Calculated properties

* Na2CuHgF8 (P-1): r2SCAN with spin–orbit coupling orbital magnetic moment of mercury with spins along [1 0.22 −0.60] 0.068 μB, orbital magnetic moment of mercury with spins along [−0.94 1 −0.26] 0.065 μB
* CrFeRuAl (Imm2): r2SCAN with spin–orbit coupling orbital magnetic moment of iron with spins along the b axis 0.056 μB, orbital moment per Fe atom (M ∥ a) 0.057 μB
* FeCoSi (P6_3/mmc): r2SCAN with spin–orbit coupling orbital moment of Co for c-axis magnetisation 0.033 μB, orbital moment per Co atom (M ∥ a) 0.039 μB
* Hf4MnN2 (Cmcm): r2SCAN with spin–orbit coupling orbital moment of Mn for c-axis magnetisation -0.033 μB
* HfTi2Zn9 (R-3m): r2SCAN with spin–orbit coupling orbital moment of Ti for c-axis magnetisation -0.012 μB
* V2NiPd6 (Fmmm): r2SCAN with spin–orbit coupling orbital magnetic moment of vanadium with spins along the b axis 0.013 μB, orbital magnetic moment of nickel with spins along the b axis 0.036 μB, orbital moment of Ni for c-axis magnetisation 0.037 μB
* Ti3MnCo2 (P4/mmm): r2SCAN with spin–orbit coupling orbital moment of Co for c-axis magnetisation 0.037 μB
* Ag2MnInS4 (I-4): r2SCAN with spin–orbit coupling orbital moment of S for c-axis magnetisation -0.002 μB, orbital moment per S atom (M ∥ a) -0.003 μB
* Y2CoGa (P4/mmm): r2SCAN with spin–orbit coupling orbital moment of Co for c-axis magnetisation 0.057 μB, orbital moment per Co atom (M ∥ a) 0.061 μB
* Sc2CoPd (P4/mmm): r2SCAN with spin–orbit coupling orbital moment of Sc for c-axis magnetisation -0.004 μB, orbital moment of Co for c-axis magnetisation 0.042 μB, orbital moment of Pd for c-axis magnetisation 0.001 μB, orbital moment per Co atom (M ∥ a) 0.045 μB, orbital moment per Pd atom (M ∥ a) 0.007 μB
* YFe2B2 (I4/mmm): r2SCAN with spin–orbit coupling orbital moment of Y for c-axis magnetisation -0.001 μB, orbital moment of Fe for c-axis magnetisation 0.039 μB, orbital moment per Fe atom (M ∥ a) 0.041 μB
* V3PdAu (I4mm): r2SCAN with spin–orbit coupling orbital moment of Pd for c-axis magnetisation 0.003 μB, Pd orbital moment for magnetization along [1 −1 0] 0.000 μB
* L21 Ru2VGe: r2SCAN with spin–orbit coupling orbital moment per Ru atom (M ∥ a) 0.008 μB, orbital moment per V atom (M ∥ a) -0.009 μB
* NaMnGe2O6 (C2/c): r2SCAN with spin–orbit coupling orbital magnetic moment of manganese with spins along [0.26 0 1] -0.027 μB
* Mn8N (I4/mmm): r2SCAN with spin–orbit coupling orbital moment of N for c-axis magnetisation -0.002 μB, orbital moment per N atom (M ∥ a) 0.001 μB
* YMnNiSi2 (I-4m2): r2SCAN with spin–orbit coupling orbital moment of Ni for c-axis magnetisation 0.022 μB, orbital moment per Ni atom (M ∥ a) 0.027 μB